DFT results

| compound | space group | method | result |
|---|---|---|---|
| triclinic GdGe39PSe32S7 | P1, triclinic | r²SCAN | volume of the conventional unit cell (80 atoms) 1990 Å³ |
| hexagonal HfZr | P-6m2, hexagonal | r²SCAN | unit-cell volume 45.84 Å³; number of formula units Z 1 |
| HfZrGe2O8 | Pm | PBE | cell volume (12 atoms) 143.6 Å³; volume per atom 11.96 Å³ |
| Ta3Au | P4/mmm | PET-OMAD-S (machine-learned potential) | unit-cell volume (Z = 1) 69.55 Å³ |
| β-H2CdO2 | - | MACE-MPA-0+D3(BJ) (machine-learned potential) | volume of the conventional unit cell (Z = 1) 50.53 Å³; volume per atom 10.11 Å³ |
| orthorhombic W2C3 | Imm2, orthorhombic | N12 | cell volume V (10 atoms) 113.8 Å³ |
| tetragonal Ru3Ir4 | I4/mmm, tetragonal | MACE-MPA-0 (machine-learned potential) | volume of the unit cell (Z = 2) 199.1 Å³ |
| monoclinic TiPtAg | P2/m, monoclinic | PBEsol | unit cell volume 94.46 Å³; number of atoms in the cell 6 |
| tetragonal K2In2IClBr2 | P4mm, tetragonal | PBE | cell volume 285.8 Å³; number of formula units Z 1; volume per atom 35.72 Å³ |
| Heusler MnFe2Si | - | PET-OMat-S (machine-learned potential) | unit-cell volume 173.7 Å³; number of atoms in the cell 16 |
| orthorhombic CrVO4 | Cmcm, orthorhombic | HSE06 | unit cell volume (24 atoms) 276.2 Å³ |
| hP12-WB2 | P63/mmc, hexagonal | PBE | volume of the unit cell (Z = 4) 110.6 Å³ |
| tetragonal CsRbCaCl4 | I4mm, tetragonal | PET-MAD-S 1.6 (machine-learned potential) | cell volume V (14 atoms) 485.0 Å³; volume per atom 34.65 Å³ |
| triclinic C16H4F6As2S2 | P-1, triclinic | rVV10 | unit cell volume 376.6 Å³; number of formula units Z 1 |
| rhombohedral ordered Sn0.125Si0.875 | R-3m, rhombohedral | GFN1-xTB (tight binding) | unit cell volume (hexagonal axes) 1103 Å³; number of atoms in the cell 48 |
| trigonal LiZrTe2 | P-3m1, trigonal | r²SCAN | volume of the conventional unit cell (Z = 1) 100.7 Å³ |
| cubic V3Al2N | P4132, cubic | MACE-MPA-0 (machine-learned potential) | unit cell volume 293.7 Å³; number of formula units Z 4; volume per atom 12.24 Å³ |
| orthorhombic ScRh4In3 | Pmmm, orthorhombic | r²SCAN | cell volume V 131.8 Å³; number of atoms in the cell 8 |
| monoclinic CuUO4 | P21/c, monoclinic | r²SCAN | cell volume V 157.2 Å³; number of atoms in the cell 12 |
| monoclinic ordered Ba0.2Sr0.8Te | C2/m, monoclinic | PBEsol | cell volume V (20 atoms) 743.7 Å³ |
| hexagonal CaRh3Ga2 | P6/mmm, hexagonal | HSE06 | volume of the conventional unit cell (6 atoms) 102.7 Å³ |
| tetragonal Fe2Al3 | I4/mmm, tetragonal | PET-OMat-S (machine-learned potential) | volume of the conventional unit cell (Z = 2) 124.0 Å³ |
| hexagonal EuAg5 | P6/mmm, hexagonal | r²SCAN | volume of the unit cell 127.2 Å³; number of atoms in the cell 6 |
| monoclinic ordered Ge0.25Si0.75 | Pm, monoclinic | LDA | conventional cell volume (12 atoms) 240.8 Å³; volume per atom 20.07 Å³ |